Calculated properties

compound  space group  method  vibrational Helmholtz free energy at 50 K [meV atom⁻¹]  vibrational Helmholtz free energy at 100 K [meV atom⁻¹]  vibrational Helmholtz free energy at 200 K [meV atom⁻¹]  vibrational Helmholtz free energy at 298 K [meV atom⁻¹]  vibrational Helmholtz free energy at 600 K [meV atom⁻¹]  vibrational Helmholtz free energy at 1000 K [meV atom⁻¹]
CaIrSn2  No. 63  DFT (r2SCAN)  24  19  -4  -39  -189  -448
Ba2Mg17  R-3m  DFT (r2SCAN)  30  26  7  -22  -157  -395
ZrCuGe2  No. 129  DFT (r2SCAN)  30  27  10  -19  -150  -384
SrVSeO6  No. 163  DFT (r2SCAN)  71  70  61  46  -37  -201
Al2SbTe4  No. 126  r²SCAN+rVV10  26  20  -6  -43  -199  -464
RbUBr6  No. 148  r²SCAN+rVV10  15  5  -31  -78  -267  -577
ZnAlCrS4  Imma  DFT (r2SCAN)  48  46  35  15  -87  -279
EuTl2  No. 194  DFT (r2SCAN)  10  -2  -41  -92  -295  -624